cubic CsF3Pb by GGA-PBE => unit cell volume (5 atoms) 117.7 Å³, volume per atom 23.54 Å³
AlInMgO4 (P4122, No. 91) by r²SCAN => cell volume 301.8 Å³, number of atoms in the cell 28
NbTe2Cl2 (C2/m) by r2SCAN+D3(BJ) => cell volume V (20 atoms) 555.3 Å³, volume per atom 27.76 Å³
CoIrMnPb (Imm2, No. 44) by MACE-MPA-0 (machine-learned potential) => unit-cell volume 125.9 Å³, number of formula units Z 2
CEuNi3Sm4 (P21/m, No. 11) by r²SCAN => volume of the conventional unit cell (18 atoms) 406.3 Å³
PtPd2 (I4/mmm) by MACE-MPA-0 (machine-learned potential) => unit cell volume 92.79 Å³, number of atoms in the cell 6
AsGa by vdW-DF2 => unit cell volume (Z = 4) 208.3 Å³
N6Ta3Ti2W (P3, No. 143) by CHGNet 0.3.0 (machine-learned potential) => unit cell volume 133.5 Å³, number of formula units Z 1, volume per atom 11.12 Å³
CaZrPt2 (P4/mmm) by MS0 => cell volume 80.86 Å³, number of atoms in the cell 4, volume per atom 20.22 Å³
CsI (Fm-3m) by GGA-PBEsol => unit cell volume (8 atoms) 444.9 Å³, volume per atom 55.61 Å³
H2Na2Pt (Fdd2, No. 43) by r²SCAN => volume of the conventional unit cell 661.6 Å³, number of atoms in the cell 40
rock-salt ClLi by GGA-PBE => conventional cell volume 136.6 Å³, number of formula units Z 4, volume per atom 17.08 Å³
MoO6Re (P4212, No. 90) by DFT-LDA => unit-cell volume (Z = 2) 207.4 Å³, volume per atom 12.97 Å³
CaMg23S32Zn8 (P-42m, No. 111) by r2SCANh => unit-cell volume (Z = 1) 1414 Å³, volume per atom 22.09 Å³
PdRuSc2 (P4/mmm, No. 123) by r²SCAN => cell volume V 67.91 Å³, number of formula units Z 1
SnGe3S2Te2 (Cm) by PET-OMat-S (machine-learned potential) => unit cell volume (16 atoms) 419.6 Å³